Formula & Method & Remark & Dielectric layer mass density [g/cc] & Insulator's high-frequency relative permittivity ε_∞ \\
\hline
4H-SiC with a Sn₀.₆Si₀.₄O₂ overlayer & r²SCAN & a learned potential made the glass & 4.231 & 2.937 \\
GaN with a Ga₀.₈Si₀.₂O₁.₁₆N₀.₂₉ overlayer & r²SCAN & a learned potential made the glass & 4.208 & 3.296 \\
amorphous B0.8Al0.2O1.5 on GaN & r²SCAN & a learned potential made the glass & 1.843 & 2.093 \\
amorphous Ti0.6Si0.4O2 on AlGaAs2 & r²SCAN & a learned potential made the glass; this method failed its lab check & 2.701 & 3.243 \\
GaN with a La₀.₅Ti₀.₅O₁.₀₇N₀.₄₆ overlayer & r²SCAN & a learned potential made the glass & 5.058 & 5.132 \\
4H-SiC with a Sr₀.₅Ta₀.₅O₁.₀₇N₀.₄₆ overlayer & r²SCAN & a learned potential made the glass & 5.936 & 3.784 \\
GaN with an In₀.₆Si₀.₄O₁.₇ overlayer & r²SCAN & a learned potential made the glass & 4.843 & 3.234 \\
Si with a Ga₂O₃ overlayer & r²SCAN & a learned potential made the glass; this method failed its lab check & 4.987 & 3.396 \\
GaN with a Sm₀.₉Al₀.₁O₁.₅ overlayer & r²SCAN & a learned potential made the glass & 6.798 & 3.890 \\
SiGe with a Si₀.₉B₀.₁O₁.₉₅ overlayer & r²SCAN & a learned potential made the glass; this method failed its lab check & 2.232 & 2.149 \\
SiGe with a Ta₂O₅ overlayer & r²SCAN & a learned potential made the glass; this method failed its lab check & 6.855 & 3.909 \\